formula & symmetry & system & theory & a [angstrom] & cell length c [angstrom] & volumetric mass density [g cm⁻³] & nearest-neighbor distance averaged over all atoms [angstrom] & d$_{min}$(Ga–first shell) [angstrom] & distance from gallium to the furthest atom in its first coordination sphere [angstrom] \\
\hline
ordered In$_{0.5}$Ga$_{0.5}$N & P3m1 & -1% [0001] uniaxial strain & DFT-r2SCAN & 3.374 & 5.455 & 6.563 & 1.993 & 1.919 & 2.031 \\